First-principles data

Calculations on a N-on-O substitution (NO) in CaSn(BO3)2 (space group R-3) with HSE06 yield a transition level above valence band (+2/+1) of 1.09 eV, a transition level below conduction band (+2/+1) of 4.79 eV, a transition level above valence band (+1/0) of 1.78 eV, a transition level below conduction band (+1/0) of 4.10 eV, a transition level above valence band (0/-1) of 3.15 eV and a transition level below conduction band (0/-1) of 2.73 eV.
Calculations on a S-on-Ti substitution (STi) in amorphous O0.6667Ti0.3333 (mean value for the sites sampled) with HSE06 (remark: this method failed its lab check; a learned potential made the glass) yield a transition level above valence band (+2/0) of 3.07 eV and a transition level below conduction band (+2/0) of 1.17 eV.
With r2SCAN with HSE06 band edges, we obtain for interstitial S (S_i) in ordered Cd0.8Zn0.2S (space group R3m) a transition level above valence band (+2/+1) of 0.10 eV, a transition level below conduction band (+2/+1) of 2.10 eV, a transition level above valence band (+1/0) of 0.59 eV and a transition level below conduction band (+1/0) of 1.61 eV.
With r2SCAN, we obtain for Ni on Al's site in amorphous Al3O3N (mean over sites) (remark: the same calculation in HSE06 failed its lab check in oxides; a learned potential made the glass) a transition level above valence band (+1/0) of 0.27 eV, a transition level above valence band (0/-1) of 1.34 eV and a transition level above valence band (-1/-2) of 3.73 eV.